Computed values

[SevenNet-0 (machine-learned potential)] CdZn3TeSSe2 (Amm2): enthalpy of formation = -0.6 eV/atom
[DFT (r2SCAN)] Sr2LuRuO6 (P21/c): enthalpy of formation = -2.7 eV/atom
[r2SCAN+D3(BJ)] Lu₂N (R3̄m): enthalpy of formation = -1.3 eV/atom
[hybrid DFT (HSE06)] CuRhScSi (F4̄3m): enthalpy of formation = -0.7 eV/atom